First-principles data

compound; symmetry; system; method; remark; result
LuAuP₂; No. 129; -; DFT (PBEsol); -; average volume per atom 17.4 Å³/atom
Cs₂TlNpBr₆; No. 59; -; r2SCAN+U; -; "shortest Np–Br bond length 2.88 angstrom; shortest Tl–Br bond length 3.24 angstrom; shortest Cs–Br bond length 3.69 angstrom"
La₂GaAlO₆; No. 12; -; r2SCAN meta-GGA; without LO-TO splitting; highest phonon wavenumber at q = 0 (without LO–TO splitting) 745 1/cm
Zr₄W; No. 87; -; HSE06 hybrid DFT; -; bulk modulus K 97 GPa
YAg₃; No. 139; non-spin-polarized; r2SCAN meta-GGA; -; "density 8.51 g/cm³; E_coh 3.39 eV atom⁻¹; density of states at the Fermi level 0.506 per eV per atom"
YRhZn₃; No. 11; -; r2SCAN meta-GGA; -; "bandwidth of hyperbolic dispersion 0.00 eV; average imaginary part of the interband relative permittivity (800–2500 nm) 40"
delafossite AgInO₂; -; zirconium replacing silver (Zr(Ag)), 1 of 16 replaced; HSE06 hybrid DFT; doubtful: it includes the strain energy of another functional's geometry; substitution energy E_sub -1.03 eV
La2Pt4SnGe3; P-4m2; -; r2SCAN meta-GGA; -; total DOS at the Fermi energy calculated with SOC 0.58 per eV per atom
Fe₅Sn; No. 164; double counting: fixed, bands: pbesol, kelvin: 600; PBEsol+DMFT at 600 K with a fixed double counting, paramagnetic; -; "PM-state E_gap (DMFT) 0.0 eV; largest long-lived local moment along one axis in paramagnetic DMFT 2.36 Bohr magnetons; largest DMFT instantaneous local moment m_inst along the spin quantisation axis 2.63 Bohr magnetons"
orthorhombic Y₂Mo₃O₁₂; No. 60; (100) face, O termination above O and MoO; r2SCAN meta-GGA; -; γ_surf 0.39 J/m2
TiAs₂O₇; No. 14; -; r2SCAN meta-GGA; without LO-TO splitting; highest phonon wavenumber at q = 0 (without LO–TO splitting) 1000 1/cm
Sm₆Co₂In; No. 71; -; r2SCAN meta-GGA; -; total moment (4f moments not included) 0.00 μB per formula unit
CePd6Cd; P4/mmm; -; r2SCAN meta-GGA; -; "EFG Vzz (Cd) 2.09 ×10²¹ V/m²; ηQ(Cd) 0.00"
Ca2FeSbO6; P21/c; -; r2SCAN+U; -; VB1–VB2 splitting in the spin channel of the VBM 0.13 eV
C18H12Fe2O7S; P-1; -; r2SCAN+rVV10; -; "shortest H–C bond length 1.08 angstrom; shortest C–O bond length 1.14 angstrom; shortest C–C distance 1.39 angstrom; shortest Fe–C bond length 1.74 angstrom; shortest C–S bond length 1.78 angstrom"
calcite-type CdCO₃; -; T/K = 300; r2SCAN meta-GGA; -; "phonon thermal conductivity 4.3 W m⁻¹ K⁻¹; isotope-pure lattice thermal conductivity (LTC) 4.4 W m⁻¹ K⁻¹; lattice thermal conductivity at a grain size of 100 nm 3.4 W m⁻¹ K⁻¹; lattice component of thermal diffusivity 1.9 mm²/s; ρc_v 2.32 MJ/(m³ K); specific-heat-weighted anharmonic phonon linewidth in percent of frequency 2.5"